DFT results

RuNiAl2 in I4/mmm by DFT-PBEsol → unit cell volume (16 atoms) 200.4 Å³, volume per atom 12.53 Å³
TiSiTaC3 in Imm2 by DFT-PBEsol → unit-cell volume 117.9 Å³, number of formula units Z 2
ordered Ba0.5Sr0.5TiO3 in P4/mmm by optB88-vdW (remark: doubtful: the cells may differ in a second way, such as a distortion that only some of them made, so their differences needn't come from the stated change) → unit-cell volume 125.5 Å³, number of atoms in the cell 10
strontium titanium tin oxide (Sr4TiSnO8) in C2/m by rigid-ion Morse (force field) (remark: doubtful) → unit cell volume 403.3 Å³, number of formula units Z 2
Sc5Rh intermetallic in C2/m by PET-MAD-S 1.6 (machine-learned potential) → conventional cell volume (12 atoms) 264.6 Å³, volume per atom 22.05 Å³
LaPt4Al3 in C2/m by DFT-r2SCAN → conventional cell volume 283.2 Å³, number of atoms in the cell 16
PbSn2S2I2 in C2/m by HSEsol → volume of the unit cell (14 atoms) 476.1 Å³
gamma-CuBr in F-43m by DFT-PBEsol → cell volume V 174.7 Å³, number of atoms in the cell 8
Ba3Ca3Mg2 intermetallic in C2/m by PET-MAD-S 1.6 (machine-learned potential) → unit cell volume 723.5 Å³, number of formula units Z 2, volume per atom 45.22 Å³
CdYAl in P63/mmc by MACE-MPA-0 (machine-learned potential) → unit cell volume (Z = 2) 137.5 Å³
lithium silver zinc fluoride (Li3Ag3ZnF8) in R-3m by DFT-r2SCAN → unit cell volume (hexagonal axes, Z = 3) 528.3 Å³
barium magnesium platinum oxide (BaMgPt2O6) in Amm2 by DFT-PBEsol → unit-cell volume 241.4 Å³, number of atoms in the cell 20
YAu6 intermetallic in R-3 by DFT-r2SCAN → volume of the conventional unit cell (hexagonal axes) 393.3 Å³, number of atoms in the cell 21, volume per atom 18.73 Å³
scandium gallium aluminum nitride (Sc3GaAl2N6) in Amm2 by DFT-r2SCAN → unit-cell volume (24 atoms) 284.8 Å³, volume per atom 11.87 Å³
calcite-type InBO3 by DFT-r2SCAN → unit cell volume (hexagonal axes, Z = 6) 314.7 Å³, volume per atom 10.49 Å³
Pb2SSe in Pmmn by DFT-PBE → unit cell volume 228.6 Å³, number of formula units Z 2